DFT results

We ran PBE on K4ZnP2 [R-3m] and found that its unit cell volume (hexagonal axes, Z = 3) is 727.9 Å³.

When Ga2 Ge1 La1 Si1 [P3m1, no. 156] is calculated with PET-OMat-S (machine-learned potential), the unit cell volume is 113.6 Å³ and the number of atoms in the cell is 5.

When Au2 Na1 [Fd-3m, no. 227] is calculated with PBEsol, the unit-cell volume is 474.0 Å³ and the number of atoms in the cell is 24.

When Ag4 P2 S7 [C2/c, no. 15] is calculated with r2SCAN, the cell volume V (52 atoms) is 1113 Å³ and the volume per atom is 21.41 Å³.